First-principles data

LiYAu<sub>2</sub>P<sub>2</sub> (space group P-3m1) / r²SCAN / cell volume 110.2 Å³ / number of atoms in the cell 6